compound; symmetry; theory; result
Al₇P₆Sb; Cm; PET-OMAD-S (machine-learned potential); "cell volume V 601.0 Å³; number of formula units Z 2"
GaSb (gallium antimonide); -; PBEsol+D3(BJ); cell volume V (Z = 4) 220.9 Å³
CuPt-ordered In₂PAs; -; DFT (PBEsol); "cell volume V (hexagonal axes) 321.5 Å³; number of formula units Z 3"
In₂GaP₃; Imm2; PET-OMat-S (machine-learned potential); cell volume V (Z = 2) 293.4 Å³
Ni2In3; P-3m1; SG4; cell volume V (5 atoms) 86.74 Å³
CrNi₆In; P4/mmm; DFT (r2SCAN); cell volume V (Z = 1) 94.00 Å³
Ge₂N₂S; I4/mmm; AM05; cell volume V (Z = 2) 157.6 Å³
Hf₂CoGe; P2₁/m; DFT (r2SCAN); "cell volume V 137.8 Å³; number of atoms in the cell 8"